Simulation summary

Crystal; Symmetry; Functional; 400–700 nm absorption cross section per volume of a sphere in water in the small-particle limit [μm²/μm³]; 700–1350 nm absorption cross section per volume of a sphere in water in the small-particle limit [μm²/μm³]
ErCu4Au; F-43m; r2SCAN; 17; 8.9
tetragonal La₂RuRh₃Sb₄; P-4m2, no. 115; r2SCAN; 18; 6.6
tetragonal YMgRh₂; P4/mmm, no. 123; r2SCAN; 24; 5.1
rhombohedral Pd₃In₂S₂; R-3m, no. 166; r2SCAN; 21; 9.4
L12 Cu₃Al; -; r2SCAN; 25; 0.74
monoclinic Ti₄GaSn; C2/m, no. 12; r2SCAN; 12; 4.4
monoclinic Sc₄NCl₅; C2/m, no. 12; r2SCAN; 31; 9.8
tetragonal Sc₂Ru₅B₂Sb; P4/mbm, no. 127; r2SCAN; 9.8; 7.2
hexagonal Y₂ScMg₆; P6/mmm, no. 191; r2SCAN; 25; 5.7
Cu; P6/mmm; r2SCAN; 22; 2.5
NaCl-type TbSe; -; r2SCAN; 56; 3.5
orthorhombic NbMnCoPt; Pmmm, no. 47; r2SCAN; 8.0; 2.8
Ni2VAl; Fm-3m; r2SCAN; 7.7; 6.2
cubic BaSrMgAg; F-43m, no. 216; r2SCAN; 28; 15
CaRhPd; Imma; r2SCAN; 20; 3.8
tetragonal Mn₃Pt; I4/mmm, no. 139; r2SCAN; 12; 5.6
tetragonal Ti₃Ni₂Pd; P4/mmm, no. 123; r2SCAN; 14; 6.6
cubic YScRhPd; F-43m, no. 216; r2SCAN; 26; 7.0
tetragonal Sc₃AuAl₂; P4/mmm, no. 123; r2SCAN; 18; 4.8
ZrPtGa; P-62m; r2SCAN; 11; 4.1
orthorhombic La₃Rh₂Ge₃; Cmcm, no. 63; r2SCAN; 16; 6.6
tetragonal CoIr₄Ga₃; I4/mmm, no. 139; r2SCAN; 11; 5.4
orthorhombic Rh₂ZnIn₂; Immm, no. 71; r2SCAN; 23; 6.0
cubic Ti₆InSb; Pm-3, no. 200; r2SCAN; 16; 4.5